Tl3Np2PuSe6 [#12] was studied in r2SCAN+rVV10, where its formation enthalpy equals -1.38 eV per atom.

Within r²SCAN, Ga3AlN4 [#8] (calculated at 600 K) is found to have a 50% thermal conductivity accumulation frequency of 94 1/cm and a 90% thermal conductivity accumulation frequency of 200 1/cm.

Ba2Mg4InSn3 [P-4m2] was studied in r²SCAN, where its 5s-projected electron count per Sn site in the occupied bands equals 1.7, its band center ε_5s − EF of occupied Sn states equals -7.15 eV, its 5p-projected electron count per Sn site in the occupied bands equals 4.1 and its band center ε_5p − EF of occupied Sn states equals -1.80 eV.

Y9AlGe3S21 [R3] was studied in r²SCAN, where its atomic volume equals 21.4 A^3/atom.